{"compound": "RbMg(CO3)F", "space_group": "P-62m", "method": "r2SCAN", "specific heat capacity at constant volume cV (T = 298 K) [kJ/(kg K)]": 0.652}
{"compound": "magnesium chloroaluminate", "space_group": "C2/c, No. 15", "method": "r2SCAN+rVV10", "specific heat capacity at constant volume cV (T = 298 K) [kJ/(kg K)]": 0.672}